First-principles data

compound & symmetry & method & remark & result \\
\hline
La-Ni-Zn compound La$_{3}$Ni$_{6}$Zn$_{5}$ & Immm, no. 71 & r2SCAN+rVV10 & - & cell volume (28 atoms) 464.8 Å³; volume per atom 16.60 Å³ \\
PdAl$_{2}$O$_{4}$ (palladium aluminum oxide) & C2/m, no. 12 & r²SCAN & - & cell volume 1589 Å³; number of atoms in the cell 154 \\
1T-TiSSe & P3m1, no. 156 & rev-vdW-DF2 & - & cell volume 60.53 Å³; number of formula units Z 1 \\
Nb-Pt-Cd compound Nb$_{6}$PtCd & Pm-3, no. 200 & r²SCAN & - & cell volume 142.4 Å³; number of formula units Z 1 \\
Mg(C$_{2}$H$_{3}$O$_{2}$)$_{2}$·2H$_{2}$O & C2/c, no. 15 & r2SCAN+rVV10 & - & cell volume 727.4 Å³; number of formula units Z 4 \\
AuCu3-type LuPt$_{3}$ & - & r²SCAN & - & cell volume 66.57 Å³; number of formula units Z 1 \\
Y-Pd-Sn compound YPdSn$_{2}$ & P4/nmm, no. 129 & PET-OMat-S (machine-learned potential) & - & cell volume (8 atoms) 186.8 Å³ \\
fcc Pd & - & r²SCAN & - & cell volume (4 atoms) 59.82 Å³ \\
Zn-Y compound ZnY$_{2}$ & P4/mmm, no. 123 & PET-MAD-S 1.6 (machine-learned potential) & - & cell volume (Z = 2) 157.8 Å³ \\
LaYRu$_{2}$Co$_{2}$B$_{4}$ & C222, no. 21 & BEEF-vdW & - & cell volume (Z = 2) 280.1 Å³ \\
In$_{2}$GaAl$_{3}$Sb$_{5}$As & Cm, no. 8 & r²SCAN & - & cell volume (Z = 2) 721.3 Å³; volume per atom 30.06 Å³ \\
VFe$_{3}$O$_{6}$ (vanadium iron oxide) & R3, no. 146 & BEEF-vdW & not the ground state & cell volume (hexagonal axes, Z = 3) 313.1 Å³ \\
Hf$_{3}$Zr$_{3}$B$_{3}$N$_{2}$ & Cm, no. 8 & r²SCAN & - & cell volume 317.7 Å³; number of atoms in the cell 22 \\
Cu3AsS4 & Pc & PBEsol & - & cell volume 285.4 Å³; number of formula units Z 2 \\
LaCu$_{2}$HgSi (lanthanum copper mercury silicide) & I4mm, no. 107 & HSE06 & - & cell volume 194.9 Å³; number of formula units Z 2; volume per atom 19.49 Å³ \\
Y-Rh-Ga compound Y$_{3}$Rh$_{3}$Ga$_{8}$ & Immm, no. 71 & r²SCAN & - & cell volume 499.0 Å³; number of formula units Z 2 \\
AgGa2Te3I & Cm & r²SCAN & - & cell volume (14 atoms) 468.9 Å³; volume per atom 33.49 Å³ \\
CrB-type ScSi & - & BLYP & - & cell volume (8 atoms) 150.5 Å³ \\
YScAs (yttrium scandium arsenide) & P4/nmm, no. 129 & r²SCAN & - & cell volume 133.3 Å³; number of atoms in the cell 6 \\
ZrTa2C2 & C2/c & r²SCAN & - & cell volume 273.6 Å³; number of formula units Z 4 \\
BaCuSi2O6 & Fmmm & r²SCAN & - & cell volume 1233 Å³; number of formula units Z 8 \\
SnSeTe & P-3m1, no. 164 & rVV10 & - & cell volume 175.6 Å³; number of formula units Z 2; volume per atom 29.26 Å³ \\
zinc blende TlBi & - & PET-OMat-S (machine-learned potential) & - & cell volume 344.9 Å³; number of atoms in the cell 8; volume per atom 43.11 Å³ \\
Ta2NiH & Cc & r²SCAN & - & cell volume (16 atoms) 193.4 Å³; volume per atom 12.09 Å³ \\